Q: What does r2SCAN+rVV10 give for amorphous 55.6SiO2·37.4SrO·7Al2O3 (remark: a learned potential made the glass)?
A: The average BEC of Al is 2.58 e, the average BEC of O is -1.74 e, the average BEC of Si is 3.03 e and the average BEC of Sr is 2.40 e.

Q: What does r2SCAN+rVV10 give for amorphous Ta75La25 oxide (remark: a learned potential made the glass)?
A: The average BEC of La is 4.47 e, the average BEC of O is -2.49 e and the average BEC of Ta is 5.97 e.

Task: estimate the r2SCAN+rVV10 result for amorphous 70.2TiO2·23.4WO3·6.4Nb2O5 (remark: a learned potential made the glass).
Answer: average BEC of Nb 6.36 e, average BEC of O -2.51 e, average BEC of Ti 5.38 e and average BEC of W 6.37 e

Task: estimate the r2SCAN+rVV10 result for amorphous 34BaO·7TiO2·59TeO2 (remark: a learned potential made the glass).
Answer: average BEC of Ba 2.82 e, average BEC of O -1.99 e, average BEC of Te 3.48 e and average BEC of Ti 4.23 e

Task: estimate the r2SCAN+rVV10 result for a-Si0.7Sr0.3O0.42N0.853 (remark: a learned potential made the glass).
Answer: average BEC of N -2.34 e, average BEC of O -2.01 e, average BEC of Si 2.99 e and average BEC of Sr 2.48 e

Task: estimate the r2SCAN+rVV10 result for a-In6Ge23As20S51 (remark: a learned potential made the glass).
Answer: average BEC of As 0.52 e, average BEC of Ge 2.43 e, average BEC of In 2.96 e and average BEC of S -1.68 e